Sr2ScNbO6 in C2/c, No. 15 by SevenNet-l3i5+D3(BJ) (machine-learned potential) -> volume of the conventional unit cell 531.4 Å³, number of atoms in the cell 40, volume per atom 13.29 Å³
VRh2Al2 in P4mm, No. 99 by r2SCAN -> volume of the conventional unit cell (20 atoms) 266.2 Å³, volume per atom 13.31 Å³
LuRhH6 in R-3m, No. 166 by LDA -> volume of the conventional unit cell (hexagonal axes, 24 atoms) 176.8 Å³
NbWAgCu in Pmm2, No. 25 by PET-OMat-S (machine-learned potential) -> volume of the conventional unit cell 63.92 Å³, number of formula units Z 1